Simulation summary

LaPdGeN (P4/nmm, #129) by r²SCAN -> unit cell volume 140.6 Å³, number of formula units Z 2
Co3ZnGa2 (P4/mmm) by r²SCAN -> unit cell volume 70.32 Å³, number of atoms in the cell 6
aluminum sulfide (Al₂S₃) (I4₁md, #109) by PBEsol -> unit cell volume 472.2 Å³, number of atoms in the cell 20
Ta₆Cr₃Co₃C₂ (Imm2, #44) by r²SCAN -> unit cell volume 742.0 Å³, number of formula units Z 4, volume per atom 13.25 Å³